compound & system & theory & ⁵⁷Fe isomer shift [mm/s] \\
\hline
awaruite (FeNi3) & element: Fe & r2SCAN, calibrated & -0.06 \\